At the PBEsol level, NaSbTe2 (#166) shows a cell volume V (hexagonal axes) of 370.4 Å³ and a number of formula units Z of 3.